When I4/mmm K2MgH4(001) on Cmm2 V2MoO8(100) is calculated with r2SCAN+rVV10 with HSE06 band edges, the VBM of K₂MgH₄ relative to V₂MoO₈ is 0.733 eV and the CBM of K₂MgH₄ relative to V₂MoO₈ is 3.39 eV.

When Cm ScAl₃N₄ (010) [wurtzite (11-20)] covered by Fd3̄m Ge (110) is calculated with r2SCAN+rVV10 with HSE06 band edges, the VBM of Ge relative to ScAl₃N₄ is 2.94 eV and the CBM of Ge relative to ScAl₃N₄ is -1.43 eV.

We ran r2SCAN+rVV10 with HSE06 band edges on Ia-3 Dy2O3(110) on F-43m CdSe(110) (remark: 4f levels left out) and found that its VBM of Dy₂O₃ relative to CdSe is -1.11 eV and its CBM of Dy₂O₃ relative to CdSe is 2.99 eV.

We ran r2SCAN+rVV10 with HSE06 band edges on C2/m Ga₄GeO₈ (201̄) covered by Pnnm OsAs₂ (010) and found that its VBM of OsAs₂ relative to Ga₄GeO₈ is 3.55 eV and its CBM of OsAs₂ relative to Ga₄GeO₈ is 0.556 eV.